First-principles data

| Crystal | Symmetry | Method | Remark | Result |
|---|---|---|---|---|
| TaZr₃N₄ | Pm3̄m, No. 221 | r2SCAN | - | cell volume 93.28 Å³; number of atoms in the cell 8 |
| RhLaP | I4₁md, No. 109 | r2SCAN | - | cell volume (12 atoms) 246.6 Å³ |
| Al₂AcLaO₆ | Fm3̄m, No. 225 | r2SCAN | - | cell volume 448.0 Å³; number of atoms in the cell 40 |
| PdCoTe₄ | C2/m, No. 12 | r2SCAN+rVV10 | - | cell volume (12 atoms) 282.8 Å³ |
| Ga₂InRb | C2, No. 5 | r2SCAN | - | cell volume (24 atoms) 673.2 Å³; volume per atom 28.05 Å³ |
| Na7TaO6 | R3 | MACE-MPA-0+D3(BJ) (machine-learned potential) | - | cell volume (hexagonal axes) 547.0 Å³; number of atoms in the cell 42; volume per atom 13.02 Å³ |
| BC₂N | R3m, No. 160 | r2SCAN | - | cell volume (hexagonal axes) 69.84 Å³; number of atoms in the cell 12; volume per atom 5.820 Å³ |
| InAuCa₂ | P4/mmm, No. 123 | HSE06 | doubtful: it relaxed to a cell whose proportions differ from the given one's by over 8% | cell volume 106.2 Å³; number of atoms in the cell 4; volume per atom 26.56 Å³ |
| Ni₂Co₅ | C2/m, No. 12 | r2SCAN | - | cell volume (14 atoms) 149.2 Å³; volume per atom 10.66 Å³ |
| Rh₃IrV₁₂ | Fm3̄, No. 202 | r2SCAN | - | cell volume 859.9 Å³; number of formula units Z 4 |
| MoZrGe | Pnma, No. 62 | r2SCAN+rVV10 | - | cell volume 208.0 Å³; number of formula units Z 4 |
| WZnO₃ | C2/m, No. 12 | r2SCAN | - | cell volume (Z = 4) 225.8 Å³ |
| Sn₅Si₃ | Cm, No. 8 | r2SCAN | - | cell volume (16 atoms) 464.9 Å³ |
| SrVSiO5 | C2/c | r2SCAN+U | - | cell volume 380.5 Å³; number of atoms in the cell 32 |
| InSc2AlN4 | P3m1 | PET-OMAD-S (machine-learned potential) | - | cell volume 216.1 Å³; number of atoms in the cell 16 |
| Mn₆Mo₃CrV₂ | I4mm, No. 107 | r2SCAN | - | cell volume 294.8 Å³; number of atoms in the cell 24 |